Computed values

Sc7PS5 in Cmcm; DFT-r2SCAN; magnetic moment per formula unit: 0.73 μB